First-principles data

Q: What does HSE06 with spin–orbit coupling give for holes in YAg3Te3 (space group R-3)?
A: The Seebeck coefficient at 300 K (doping 1e+18 per cm³) is 330 μV/K, the Seebeck coefficient at 300 K (doping 1e+19 per cm³) is 154 μV/K, the Seebeck coefficient at 300 K (doping 1e+20 per cm³) is 83 μV/K and the Seebeck coefficient at 300 K (doping 1e+21 per cm³) is 30 μV/K.